SCAN gives tetragonal SeTeZn2 (P-4m2) (remark: doubtful: it includes the strain energy of another functional's geometry) an E_mix (ref. ZnSe and ZnTe, both F-43m) of 24.88 meV/atom.